DFT results

Crystal & Space group & Functional & Electron–phonon coupling constant λ & Σλ_ν/λ for the three lowest phonon branches (ν = 1–3) [%] & Critical temperature for superconductivity [K] & Anisotropic superconducting transition temperature [K] & Tc^McMillan [K] & Allen-Dynes superconducting critical temperature [K] \\
\hline
monoclinic HfTe₃ & P2₁/m & PBEsol + spin-orbit coupling & 0.38 & 22 & 0.11 & 0.14 & 0.14 & 0.14 \\